{"formula": "Ta3NbW2Cu2", "sg": "Pmm2", "xc": "HSE06 hybrid DFT", "cell volume V [Å³]": 128.0, "number of atoms in the cell": 8}
{"formula": "CaIr2P2", "sg": "P3221", "xc": "r2SCAN+rVV10", "cell volume V [Å³]": 265.2, "number of atoms in the cell": 15, "volume per atom [Å³]": 17.68}
{"formula": "NaPt3In5Ga", "sg": "P-3m1", "xc": "r2SCAN+rVV10", "cell volume V (Z = 2) [Å³]": 453.6, "volume per atom [Å³]": 22.68}
{"formula": "Ba8In2Ge", "sg": "C2/m", "xc": "r2SCAN meta-GGA", "cell volume V (Z = 2) [Å³]": 996.8}
{"formula": "Au5GaP", "sg": "P4/mmm", "xc": "r2SCAN meta-GGA", "cell volume V (Z = 1) [Å³]": 124.7}
{"formula": "EuCu", "sg": "Pnma", "xc": "r2SCAN meta-GGA", "cell volume V (Z = 4) [Å³]": 198.5, "volume per atom [Å³]": 24.81}
{"formula": "Re2B2C", "sg": "P63/mmc", "xc": "r2SCAN meta-GGA", "cell volume V [Å³]": 94.10, "number of formula units Z": 2}
{"formula": "titanium nitride (TiN)", "sg": "Pm-3m", "xc": "SCAN+rVV10", "cell volume V [Å³]": 69.24, "number of formula units Z": 3}
{"formula": "ordered Ba0.75Ca0.25ZnSn", "sg": "C2/m", "xc": "DFT (PBEsol)", "cell volume V [Å³]": 693.8, "number of atoms in the cell": 24}
{"formula": "PbHg4Se2Te3", "sg": "R3m", "xc": "r2SCAN meta-GGA", "cell volume V (hexagonal axes, 30 atoms) [Å³]": 1052, "volume per atom [Å³]": 35.08}
{"formula": "stannite copper zinc silicon sulfide", "sg": "I-42m", "xc": "DFT (PBEsol)", "remark": "doubtful: it relaxed to a cell whose proportions differ from the given one's by over 8%", "cell volume V [Å³]": 281.0, "number of atoms in the cell": 16, "volume per atom [Å³]": 17.56}
{"formula": "Cs2MgVF6", "sg": "Fm-3m", "xc": "r2SCAN+U", "cell volume V [Å³]": 606.4, "number of atoms in the cell": 40, "volume per atom [Å³]": 15.16}
{"formula": "Zr2WTiSi4", "sg": "Pm", "xc": "r2SCAN meta-GGA", "cell volume V [Å³]": 127.3, "number of formula units Z": 1}
{"formula": "HfNi2Si2", "sg": "I4/mmm", "xc": "MACE-MPA-0 (machine-learned potential)", "cell volume V [Å³]": 136.4, "number of formula units Z": 2}
{"formula": "ordered Ti0.125Zr0.875", "sg": "Immm", "xc": "DFT (PBEsol)", "cell volume V [Å³]": 344.7, "number of atoms in the cell": 16}
{"formula": "KLaHf2O6", "sg": "P4/mmm", "xc": "MACE-MPA-0 (machine-learned potential)", "cell volume V (10 atoms) [Å³]": 140.2}
{"formula": "CdPtF6", "sg": "R-3", "xc": "HSE06 hybrid DFT", "cell volume V (hexagonal axes, 24 atoms) [Å³]": 356.4}
{"formula": "Mg14AlGa", "sg": "P-6m2", "xc": "DFT (PBE)", "cell volume V [Å³]": 349.8, "number of formula units Z": 1}
{"formula": "FeWN2", "sg": "P63/mmc", "xc": "r2SCAN+rVV10", "cell volume V [Å³]": 77.76, "number of formula units Z": 2}
{"formula": "Na2Mn5Cl12", "sg": "P2/m", "xc": "r2SCAN+U+rVV10", "cell volume V (19 atoms) [Å³]": 446.3}
{"formula": "Cu2AlS3", "sg": "Cc", "xc": "HSE06 hybrid DFT", "cell volume V (24 atoms) [Å³]": 445.9, "volume per atom [Å³]": 18.58}
{"formula": "cubic CaTiO3", "sg": "Pm-3m", "xc": "PET-MAD-S 1.6 (machine-learned potential)", "cell volume V (5 atoms) [Å³]": 57.09}
{"formula": "Sc7InN8", "sg": "C2/m", "xc": "DFT (PBE)", "cell volume V [Å³]": 375.2, "number of formula units Z": 2}
{"formula": "Ho4Ni2InGe4", "sg": "C2/m", "xc": "r2SCAN meta-GGA", "cell volume V (Z = 2) [Å³]": 426.8}